{"compound": "tetragonal TiTa2Si2 (100)", "space_group": "P4/mbm", "system": "d_slab = 6.6 Å", "method": "DFT-HSE06", "computed electronic band gap [eV]": 0.00}
{"compound": "cubic BP(110)/cubic FeSi(110) interface", "method": "r2SCAN+rVV10 with HSE06 band edges", "valence-band edge of BP above that of FeSi [eV]": -0.03, "conduction-band edge of BP above that of FeSi [eV]": 0.46}
{"compound": "orthorhombic SrPdZn", "space_group": "Pnma", "method": "DFT-r2SCAN", "magnitude of the Pd quadrupole coupling constant [MHz]": 82.1, "frequency of the uppermost Pd NQR line [MHz]": 22.7, "EFG Vzz (Zn) [×10²¹ V/m²]": 2.86, "asymmetry parameter of the electric field gradient at Zn": 0.33, "magnitude of the Zn quadrupole coupling constant [MHz]": 8.45, "frequency of the uppermost Zn NQR line [MHz]": 2.48}
{"compound": "MoCl6", "space_group": "P-31m", "system": "at 0.5 GPa", "method": "rVV10", "lowest zone-center optical phonon frequency (negative if imaginary) [cm⁻¹]": 74.61}
{"compound": "rock-salt ytterbium telluride", "expt.": "bulk modulus = 46 GPa", "method": "r2SCAN+rVV10", "K0 [GPa]": 45}
{"compound": "enargite Cu3AsS4(110)/spinel Mg2GeO4(111) interface", "method": "r2SCAN+rVV10 with HSE06 band edges", "valence-band edge of Cu3AsS4 above that of Mg2GeO4 [eV]": 3.04, "conduction-band edge of Cu3AsS4 above that of Mg2GeO4 [eV]": -1.24}
{"compound": "Bi2MgS4", "space_group": "C2/m", "system": "holes", "method": "HSE06 with spin–orbit coupling", "Seebeck coefficient (1e+18 cm⁻³ doping, 300 K) [uV/K]": 584, "Seebeck coefficient (1e+19 cm⁻³ doping, 300 K) [uV/K]": 387, "Seebeck coefficient (1e+20 cm⁻³ doping, 300 K) [uV/K]": 202, "Seebeck coefficient (1e+21 cm⁻³ doping, 300 K) [uV/K]": 47}
{"compound": "orthorhombic Lu3B5O12", "space_group": "Pmna", "system": "Lu interstitial", "method": "r2SCAN with HSE06 band edges", "zero-phonon line for hole capture in charge state +2 [eV]": 4.69, "Franck–Condon relaxation energy on hole trapping by the +2 charge state [eV]": 1.03, "mean phonon energy ħω for hole capture at q = +2 [meV]": 76, "lower limit of the Huang-Rhys parameter for hole capture at q = +2": 13.5, "classical barrier height Eb for nonradiative h⁺ capture at q = +2 [eV]": 3.27, "luminescence peak if a centre of charge +2 captures a hole radiatively [eV]": 3.66}
{"compound": "trigonal CsBaPuCl6", "space_group": "P-31c", "method": "r2SCAN+U", "magnetization [T]": 0.16}
{"compound": "tetragonal Ni5Ga4Al (110)", "space_group": "P4/mmm", "system": "d_slab = 6.1 Å", "method": "HSEsol", "remark": "doubtful: it includes the strain energy of another functional's geometry", "surface energy [J m-2]": 1.59}
{"compound": "BeZn3S4", "space_group": "P-43m", "method": "AM05+U", "cell volume per atom [Å³/atom]": 17.4}
{"compound": "SrS2", "space_group": "I4/mcm", "system": "at 1.5 GPa", "method": "HSE06+BSE", "Eb^exc of the direct-exciton ground state [eV]": 0.387, "n(589 nm) with excitonic effects": 2.473}